formula; symmetry; theory; result
USnO; P4/nmm; HSE06+D3; unit cell volume (Z = 2) 120.8 Å³
monoclinic C18H8N4O2; No. 12; vdW-DF3-opt2; unit cell volume (Z = 2) 599.4 Å³
CuAu-ordered Al0.5In0.5As; -; PET-MAD-S 1.6 (machine-learned potential); "unit cell volume 102.0 Å³; number of atoms in the cell 4; volume per atom 25.51 Å³"
cubic Rb2MnFeC6N6; No. 225; GGA-PBEsol; "unit cell volume 968.0 Å³; number of formula units Z 4"